First-principles data

Compound; Space group; Theory; Result
HgCd4Te5; R3m, no. 160; derived from G₀W₀@HSE06; Eg(G0W0) − Eg(HSE06) 0.27 eV
C6H16N2O6P2Pb; C2/c, no. 15; r2SCAN+rVV10; elastic constant C46 2.5 GPa
LaRhAs; P63/mmc; r²SCAN; (ρλ)_max (worst transport axis) 83.0 ×10⁻¹⁶ Ω m²
Rb2SnSe2S; P-1, no. 2; r2SCAN+rVV10; "me* (19° from [01−1]) 0.37 m0; me* (24° from [1−1−1]) 0.46 m0; me* (10° from [101]) 0.56 m0"